formula  symmetry  method  remark  result
In3 Sc2 Y3  P6_3/mcm, No. 193  r²SCAN  -  net moment 0.86 μB per formula unit
Cu4 P3 Sr1  P4/mmm, No. 123  r²SCAN  -  total magnetic moment per formula unit 0.00 μB
digallium tritelluride  Cc, No. 9  HSEsol  -  net magnetic moment per formula unit 0.00 μB
Ga1 K1 O1 S1  Cmcm, No. 63  r2SCAN+rVV10  -  magnetic moment 0.00 μB/formula unit
Hf1 N1 O3 Ta1  Amm2, No. 38  r²SCAN  -  net moment 0.00 μB per formula unit
TiNb2C3  C2/m  r²SCAN  -  magnetic moment per formula unit 0.00 μB
K4SnSe4  Pnma  r2SCAN+rVV10  -  magnetic moment 0.00 μB per formula unit
Co1 Mg6 Ni1 O8  P4/mmm, No. 123  r2SCAN+U  -  total spin moment 0.00 μB per formula unit
Mg1 Na2 Se2  C2/m, No. 12  HSE06  -  net magnetic moment 0.00 μB/formula unit
Cd1 Ni1 O4 Zn2  Cm, No. 8  PBE  another spin order may be lower  net magnetic moment per formula unit 2.04 μB
Ge7 Ni4 Ti4  I4/mmm, No. 139  PBEsol  -  total spin moment 0.00 μB per formula unit
arcanite (sulfate of potash)  -  r²SCAN  -  net moment 0.00 μB/formula unit
CaRu2Si2  I4/mmm  r²SCAN  -  total spin moment 0.00 μB per formula unit
trippkeite copper(II) metaarsenite  -  PBE  in its own antiferromagnetic order  net moment 0.00 μB/formula unit
Co1 Mg2 O4  Imma, No. 74  r2SCAN+U  -  magnetic moment per formula unit 0.00 μB
Heusler MnCo2Si  Fm-3m, No. 225  r²SCAN  -  total magnetic moment per formula unit 5.01 μB
As1 Au5 V1  P4/mmm, No. 123  PBEsol  not the ground state  magnetic moment per formula unit 2.7 μB
K6 S2 Se1  Immm, No. 71  r²SCAN  -  net moment 0.00 μB/formula unit
Ca2 Cr1 Fe1 O4  I4/mmm, No. 139  r²SCAN  -  net magnetic moment per formula unit 0.00 μB
SrCaRu2Os2As4  C222  r²SCAN  -  total spin moment 0.00 μB/formula unit
Li3Mn2N2  Pmma  r²SCAN  -  net moment per formula unit 0.00 μB
Hf1 Se4 V1  C2/m, No. 12  HSE06  -  magnetic moment per formula unit 1.22 μB
B9 Li9 Mg1  P-6m2, No. 187  r²SCAN  -  total magnetic moment 0.00 μB/formula unit
In1 Ir3 Y2  R-3m, No. 166  r²SCAN  -  total spin moment 0.00 μB/formula unit